orthorhombic AgI4NaSn (Imma, No. 74) by r2SCAN+rVV10 → E_above_hull 26 meV/atom, cohesion energy 2.64 eV per atom, mass per unit volume 4.80 g/cm3, ΔE_f with SOC -0.678 eV per atom